* WSiC2 [P3m1]: DFT (r2SCAN) θ_D from elastic constants 553.8 K
* NbP (niobium monophosphide) [P6̄m2, no. 187]: DFT (PBEsol) θ_D from elastic constants 565.3 K